Co3O8Te in P2/c, no. 13 | r²SCAN+U+rVV10 | calculated E_g^dir 1.06 eV | calculated electronic band gap E_g with SOC included 1.04 eV
AgBaFeNaO8V2 in P3m1, no. 156, +2% biaxial strain in the (0001) plane | HSE06+BSE (remark: doubtful: a missing or small moment may come from starting with too little spin, or none) | lowest dipole-allowed exciton energy 2.628 eV
Tl2Mn(SO4)2·6H2O in P21/c, no. 14 | r²SCAN+U+rVV10 | centroid of the Tl-projected phonon DOS 43 1/cm | centroid of the Mn-projected phonon DOS 179 1/cm | centroid of the H-projected phonon DOS 1690 1/cm | centroid of the S-projected phonon DOS 663 1/cm | centroid of the O-projected phonon DOS 443 1/cm
HfSi3Ta4(100) in I4/mcm, no. 140, 10.0 Å film | PET-OMat-S (machine-learned potential) | specific surface energy 2.39 J m⁻²
P2Pt5 in C2/c, no. 15 | DFT (r2SCAN) | Pt 5d electron count per atom (filled states) 8.8 | occupied Pt 5d band center relative to the Fermi level -3.89 eV | P 3p electron count per atom (filled states) 3.4 | occupied P 3p band center relative to the Fermi level -5.93 eV
CaRh2Sb2 in C2/m, no. 12 | DFT (r2SCAN) | N(E_F) 0.34 per eV per atom
Ga2N2NbTi3 in P3m1, no. 156 | DFT (r2SCAN) | lowest ω_opt(Γ) (< 0 if imaginary) 94.04 1/cm
CaTiO3 (010) on a RbLaO2 (10-14) substrate | r²SCAN+rVV10 with HSE06 band edges | barrier height for holes going from CaTiO3 to RbLaO2 0.104 eV | barrier height for electrons going from RbLaO2 to CaTiO3 -0.715 eV
Au7Mn in I4/mmm, no. 139 | DFT (r2SCAN) | V/N 17.3 Å³/atom
AsCrS in P213, no. 198 | DFT (r2SCAN) | average net Bader charge per Cr atom 1.18 e | average net Bader charge per As atom -0.30 e | average net Bader charge per S atom -0.88 e
CdPb3S2Se2 in R-3m, no. 166 | DFT (r2SCAN) | V/N 26.3 Å³/atom
BiCaNa in P-62m, no. 189 | hybrid DFT (HSE06) | calculated E_g 0.74 eV
Ti13Si3 in Pmm2 | DFT (r2SCAN) | saturation magnetisation μ_0M_s 0.009 T | DOS spin polarization at E_F -6 %
NaORb in P4/nmm, no. 129 | hybrid DFT (HSE06) | high-frequency dielectric constant 2.98 | refractive index n 1.73 | birefringence magnitude 0.026 | reflectivity below the band gap 0.071 | electronic polarizability 5.07 Å³ per formula unit
Br6Cs2KY in Fm-3m, no. 225, +3.6% biaxial strain in the (001) plane | hybrid DFT (HSE06) | m_e* 0.39 m_0
AuIn2Pt2 in P4/mbm, no. 127 | DFT (r2SCAN) | ρ × λ (worst axis) 14.0 ×10⁻¹⁶ Ω m²
ScSrTe4Y in P2/m, no. 10 | r²SCAN+rVV10 | rms atomic displacement of strontium per Cartesian direction at 298 K 0.111 angstrom | rms atomic displacement of yttrium per Cartesian direction at 298 K 0.106 angstrom | rms atomic displacement of scandium per Cartesian direction at 298 K 0.102 angstrom | rms atomic displacement of tellurium per Cartesian direction at 298 K 0.103 angstrom
Sc4GeCAs in I4mm | DFT (r2SCAN) | electric field gradient (EFG) V_zz at germanium nuclei -5.32 ×10²¹ V/m² | EFG asymmetry parameter η at the Ge site 0.00 | magnitude of the Ge quadrupole coupling constant 25.2 MHz | highest nuclear quadrupole resonance frequency of germanium 4.20 MHz | electric field gradient (EFG) V_zz at carbon nuclei 0.86 ×10²¹ V/m² | EFG asymmetry parameter η at the C site 0.00
AsInLi4O6 in C2, no. 5, point defect Si_As | r²SCAN with HSE06 band edges (remark: further charges may be stable) | zero-phonon line for electron capture in charge state 0 3.27 eV | Franck–Condon shift for electron capture at charge 0 1.42 eV | mean phonon energy of the q → q − 1 electron-capture transition with q = 0 69 meV | lower bound on the Huang–Rhys factor S for electron capture in charge state 0 20.6 | classical ΔE_b for nonradiative electron capture at charge 0 0.60 eV | peak photon energy emitted if electron capture by the 0 charge state is radiative 1.84 eV
Ti on BeTe(001) | r²SCAN with HSE06 band edges (remark: this method failed a lab check: a barrier's change between two contacts on one III–V crystal; this method failed a lab check: a barrier's change between two nitrides or other such compounds on Si or Ge) | Schottky barrier to the conduction band 1.61 eV | Schottky barrier to the valence band 0.80 eV
MgZr3PdPt2In2 in Amm2 | DFT (r2SCAN) | ε_2 at 3 eV excluding the intraband (Drude) term 13 | ε_2 at 5 eV excluding the intraband (Drude) term 9.6
HLiNd2O3 in Immm, no. 71 | DFT (r2SCAN) | E_f -2.74 eV/atom
KNaS in Pnma, no. 62, point defect V_S | r²SCAN with HSE06 band edges (remark: further charges may be stable) | zero-phonon line for electron capture in charge state +2 2.24 eV | Franck–Condon shift for electron capture at charge +2 0.69 eV | mean phonon energy of the q → q − 1 electron-capture transition with q = +2 23 meV | lower bound on the Huang–Rhys factor S for electron capture in charge state +2 30.4 | classical ΔE_b for nonradiative electron capture at charge +2 0.87 eV | peak photon energy emitted if electron capture by the +2 charge state is radiative 1.55 eV
O2Po in Fm-3m, no. 225, point defect Cl_O | r²SCAN with HSE06 band edges (remark: further charges may be stable) | (+/0) level's depth below the conduction band minimum 0.00 eV
AsIn3Te4Zn in P1, no. 1 | r²SCAN+rVV10 | shortest Zn–As distance 2.46 angstrom | shortest In–As distance 2.62 angstrom | shortest Zn–Te distance 2.65 angstrom | shortest In–Te distance 2.80 angstrom
sinoite (N2OSi2), (F_O + F_O) complex | hybrid DFT (HSE06) | defect magnetic moment μ in the q = +2 state 0 μ_B | defect magnetic moment μ in the q = 0 state 0 μ_B | defect magnetic moment μ in the q = -2 state 0 μ_B
Ca2IrRh3 in R-3m, no. 166 | DFT (r2SCAN) | bulk modulus B_0 146 GPa
AuO2Tl in Imma, no. 74 | DFT (r2SCAN) | modulus of rigidity (G) 20 GPa | E-modulus 56 GPa
In2SSe in P3m1, no. 156, point defect As_Se (site 2 of 3), 1 in 9 | r²SCAN+D3(BJ) | substitution energy E_sub 1.93 eV
CrMnFe2 in F-43m | DFT (r2SCAN) | ⟨V_Bader⟩(Cr) 11.7 Å^3 | ⟨V_Bader⟩(Mn) 12.2 Å^3 | ⟨V_Bader⟩(Fe) 12.8 Å^3
GeNNa in P63mc, no. 186 | hybrid DFT (HSE06) | calculated E_g 2.68 eV
BiNaO6Sc2 in R3, no. 146 | MACE-MPA-0 (machine-learned potential) | lowest ω_opt(Γ) (< 0 if imaginary) 146.9 1/cm